Computed values

r²SCAN+rVV10 gives Cs3TlCl4 (space group P4/mmm) a total spin moment of 0.00 μB per formula unit.
r²SCAN+rVV10 gives orthorhombic Mg₃ZnSe₄ (space group Pmn2₁) a total spin moment of 0.00 μB per formula unit.
MS2 predicts that layered LiVO2 (space group R-3m) (remark: in its own antiferromagnetic order) has a total spin moment of 0.00 μB per formula unit.
DFT (r2SCAN) gives GaV4N3 (space group P63/mmc) a total spin moment of 0.00 μB per formula unit.
DFT (r2SCAN) gives orthorhombic Li₃Cd₂In₃ (space group Immm) a total spin moment of 0.00 μB per formula unit.
r²SCAN+rVV10 gives HgSn3SbAs (space group P21/m) a total spin moment of 0.00 μB per formula unit.
r²SCANh gives cubic BaLaGaTiO₆ (space group F4̄3m) a total spin moment of 0.00 μB per formula unit.
DFT (r2SCAN) gives Li3AlSiO5 (space group Pna21) a total spin moment of 0.00 μB per formula unit.